Calculated properties

| compound | space group | functional | result |
|---|---|---|---|
| Mn2Rh3Sb | P-3m1 | r2SCAN meta-GGA | volume of the conventional unit cell (Z = 1) 90.05 Å³; volume per atom 15.01 Å³ |
| YAlTe3 | P21/m | PET-OMAD-S+D3(BJ) (machine-learned potential) | cell volume V 318.1 Å³; number of atoms in the cell 10; volume per atom 31.81 Å³ |